1. AgGaSn2 in P4/mmm, #123: r2SCAN meta-GGA unit cell volume (4 atoms) 89.27 Å³, volume per atom 22.32 Å³
2. PdPtAuCu2 in Cm, #8: HSE06 hybrid DFT cell volume V 144.2 Å³, number of atoms in the cell 10
3. LaTaO4 in P2/c, #13: MACE-MPA-0 (machine-learned potential) volume of the unit cell (Z = 2) 168.9 Å³
4. Y2Sc2As3S in Cmmm: HSE06 hybrid DFT cell volume V (16 atoms) 350.4 Å³
5. LiFeS2 in C2/m, #12: PET-OMat-S (machine-learned potential) cell volume V 113.4 Å³, number of formula units Z 2
6. LaPdIn2 in Cmcm, #63: DFT-LDA unit cell volume (Z = 4) 356.8 Å³
7. UFe4C4 in I4/m, #87: HSE06 hybrid DFT (remark: doubtful) volume of the unit cell (Z = 2) 189.8 Å³
8. 1T-PtS2: PET-OMATPES (a learned potential that was trained on r2SCAN), at its own relaxed structure and not DFT's unit cell volume (3 atoms) 61.59 Å³, volume per atom 20.53 Å³